Simulation summary

Crystal; Space group; Functional; Remark; Result
W2Co3Pt4; C2/m; HSE12; doubtful; "volume of the conventional unit cell 254.7 Å³; number of formula units Z 2"
InGa3N4; P-43m; DFT (PBE); -; "cell volume 101.9 Å³; number of atoms in the cell 8; volume per atom 12.74 Å³"
IrNiCuAl3; P4mm; rev-vdW-DF2; -; "conventional cell volume (6 atoms) 77.34 Å³; volume per atom 12.89 Å³"
SrAgCoF6; P4_2nm; r²SCAN+U; -; "cell volume (Z = 2) 279.5 Å³; volume per atom 15.53 Å³"
Hf8SiC3; R-3m; r²SCAN+rVV10; -; conventional cell volume (hexagonal axes, Z = 3) 637.3 Å³
HfZrTaN3; P-3m1; DFT (PBEsol); -; "unit-cell volume 134.0 Å³; number of formula units Z 2"
orthorhombic Ag2SO4; Fddd; PBE0; -; "conventional cell volume 791.3 Å³; number of formula units Z 8"
PbCu2Sc2O5; C2/m; r²SCAN+rVV10; -; volume of the unit cell (40 atoms) 588.8 Å³
Au4In7Pd; P-43m; HSE06 hybrid DFT; -; "unit cell volume 276.1 Å³; number of atoms in the cell 12"
WMn3Co4P4; Pm; SevenNet-0 (machine-learned potential); -; "unit-cell volume 138.4 Å³; number of formula units Z 1"
ordered Ge0.5Sn0.5C; P3m1; rev-vdW-DF2; -; "cell volume V 54.79 Å³; number of atoms in the cell 4"
In8AlGaP6As4; P1; PET-OMAD-S (machine-learned potential); -; unit-cell volume (20 atoms) 507.1 Å³
MgNiO3; P-31c; r²SCAN+U+rVV10; -; unit cell volume (Z = 8) 369.2 Å³
LaPt5; P6/mmm; r2SCAN meta-GGA; -; "conventional cell volume 112.1 Å³; number of atoms in the cell 6"
La3NiSn3Ge2; P-62m; r2SCAN meta-GGA; -; "cell volume 223.4 Å³; number of formula units Z 1"
perovskite TlMnF3; -; r²SCAN+U; -; "cell volume 76.30 Å³; number of atoms in the cell 5"